* orthorhombic Cl₁₁NaPa₂ (Ibam): r2SCAN+rVV10 theoretical direct gap Eg^dir 2.69 eV, theoretical SOC-corrected band gap 2.52 eV
* orthorhombic BaCsPS₄ (Pnma): HSE06 hybrid DFT theoretical direct gap Eg^dir 3.42 eV, theoretical SOC-corrected band gap 3.39 eV